Calculated properties

At the r²SCAN+SOC level, holes in K₂Mg(H₂P₂O₇)₂·2H₂O (P-1) (remark: The holes are so heavy that they may hop rather than move in bands, which the calculation assumes) shows a Seebeck coefficient at 600 K and a carrier concentration of 1e+18 cm⁻³ of 809 μV K⁻¹, a Seebeck coefficient at 600 K and a carrier concentration of 1e+19 cm⁻³ of 611 μV K⁻¹, a Seebeck coefficient at 600 K and a carrier concentration of 1e+20 cm⁻³ of 412 μV K⁻¹ and a Seebeck coefficient at 600 K and a carrier concentration of 1e+21 cm⁻³ of 210 μV K⁻¹.

At the HSE06+SOC level, holes in Ba₃Cu₂Sc₂O₅S₂ (I4/mmm) shows a Seebeck coefficient at 600 K and a carrier concentration of 1e+18 cm⁻³ of 661 μV K⁻¹, a Seebeck coefficient at 600 K and a carrier concentration of 1e+19 cm⁻³ of 463 μV K⁻¹, a Seebeck coefficient at 600 K and a carrier concentration of 1e+20 cm⁻³ of 265 μV K⁻¹ and a Seebeck coefficient at 600 K and a carrier concentration of 1e+21 cm⁻³ of 78 μV K⁻¹.

According to r²SCAN+SOC, holes in beta-BBO (BBO) (remark: The holes are so heavy that they may hop rather than move in bands, which the calculation assumes) has a Seebeck coefficient at 600 K and a carrier concentration of 1e+18 cm⁻³ of 761 μV K⁻¹, a Seebeck coefficient at 600 K and a carrier concentration of 1e+19 cm⁻³ of 563 μV K⁻¹, a Seebeck coefficient at 600 K and a carrier concentration of 1e+20 cm⁻³ of 364 μV K⁻¹ and a Seebeck coefficient at 600 K and a carrier concentration of 1e+21 cm⁻³ of 159 μV K⁻¹.

According to HSE06+SOC, electrons in Ag₂ZnSiTe₄ (I-4) has a Seebeck coefficient at 600 K and a carrier concentration of 1e+18 cm⁻³ of -462 μV K⁻¹, a Seebeck coefficient at 600 K and a carrier concentration of 1e+19 cm⁻³ of -283 μV K⁻¹, a Seebeck coefficient at 600 K and a carrier concentration of 1e+20 cm⁻³ of -147 μV K⁻¹ and a Seebeck coefficient at 600 K and a carrier concentration of 1e+21 cm⁻³ of -64 μV K⁻¹.

According to r²SCAN+SOC, holes in Ga4SnSb2Te (I-42m) (remark: The undoped crystal's own electrons and holes change the coefficient by 10 μV/K or more up to 10¹⁸ per cm³ at 600 K and up to 10¹⁹ at 900 K, and the second set's often at heavier doping and lower temperature too. Those values, of which some even have their sign reversed, hang on the gap, and on giving electrons and holes the same relaxation time. r2SCAN usually makes a gap too narrow. HSE06 gives these bands a gap of 0.63 eV) has a Seebeck coefficient at 600 K and a carrier concentration of 1e+18 cm⁻³ of 175 μV K⁻¹, a Seebeck coefficient at 600 K and a carrier concentration of 1e+19 cm⁻³ of 298 μV K⁻¹, a Seebeck coefficient at 600 K and a carrier concentration of 1e+20 cm⁻³ of 138 μV K⁻¹ and a Seebeck coefficient at 600 K and a carrier concentration of 1e+21 cm⁻³ of 57 μV K⁻¹.

At the r²SCAN+SOC level, electrons in Ba₃Al₂P₄ (C2/c) shows a Seebeck coefficient at 600 K and a carrier concentration of 1e+18 cm⁻³ of -650 μV K⁻¹, a Seebeck coefficient at 600 K and a carrier concentration of 1e+19 cm⁻³ of -452 μV K⁻¹, a Seebeck coefficient at 600 K and a carrier concentration of 1e+20 cm⁻³ of -258 μV K⁻¹ and a Seebeck coefficient at 600 K and a carrier concentration of 1e+21 cm⁻³ of -90 μV K⁻¹.

According to HSE06+SOC, holes in RhAsSe (P2₁3) has a Seebeck coefficient at 600 K and a carrier concentration of 1e+18 cm⁻³ of 662 μV K⁻¹, a Seebeck coefficient at 600 K and a carrier concentration of 1e+19 cm⁻³ of 464 μV K⁻¹, a Seebeck coefficient at 600 K and a carrier concentration of 1e+20 cm⁻³ of 270 μV K⁻¹ and a Seebeck coefficient at 600 K and a carrier concentration of 1e+21 cm⁻³ of 102 μV K⁻¹.

At the r²SCAN+SOC level, electrons in magnesium tetrafluoroborate (Mg(BF₄)₂) (C2/m) shows a Seebeck coefficient at 600 K and a carrier concentration of 1e+18 cm⁻³ of -524 μV K⁻¹, a Seebeck coefficient at 600 K and a carrier concentration of 1e+19 cm⁻³ of -327 μV K⁻¹ and a Seebeck coefficient at 600 K and a carrier concentration of 1e+20 cm⁻³ of -147 μV K⁻¹.

At the HSE06+SOC level, electrons in Ta₂Mo₂O₁₁ (R-3m) shows a Seebeck coefficient at 600 K and a carrier concentration of 1e+18 cm⁻³ of -566 μV K⁻¹, a Seebeck coefficient at 600 K and a carrier concentration of 1e+19 cm⁻³ of -370 μV K⁻¹, a Seebeck coefficient at 600 K and a carrier concentration of 1e+20 cm⁻³ of -188 μV K⁻¹ and a Seebeck coefficient at 600 K and a carrier concentration of 1e+21 cm⁻³ of -82 μV K⁻¹.